Simulation summary

| formula | space group | method | result |
|---|---|---|---|
| MgSiN2(010) (Pna21) with a KYS2(10-14) (R-3m) overlayer | - | r2SCAN+rVV10 | W_sep 0.80 J m⁻²; shortest nearest-neighbor distance across the interface 2.27 Å; interface dipole barrier -0.10 eV |
| GaInSSe | #31 | PET-MAD-S 1.6+D3(BJ) (machine-learned potential) | lowest zone-center optical phonon frequency (negative if imaginary) 47.70 1/cm |
| SnTiY2O7 | #74 | r2SCAN meta-GGA | splitting of the top two valence bands 0.00 eV |
| SnAu4La2Sb | #164 | r2SCAN meta-GGA | electron occupation of the 5p subshell per antimony atom 3.7; centre of gravity of the occupied Sb 5p states with respect to the Fermi energy -2.93 eV |